HSE06 with spin-orbit coupling where it matters, averaged at 300 K predicts that SnGe2I6 (space group R-3) (carriers: holes) has a mean hole mass in HSE06 of 1.20 mₑ. HSE06 with spin-orbit coupling where it matters, averaged at 300 K, over all directions predicts that RbPSe3 (space group P3121) has a mean hole mass in HSE06 of 2.34 mₑ.